First-principles data

Compound; Symmetry; Theory; Result
rhombohedral La-Cu-Zn compound La2CuZn16; R3m; r2SCAN; "average QTAIM atomic volume of La 22.2 Å^3; average QTAIM atomic volume of Cu 14.7 Å^3; average QTAIM atomic volume of Zn 15.5 Å^3"
Ag2In3; P-3m1; r2SCAN; average formation energy E_f for a vacancy set 0.03 eV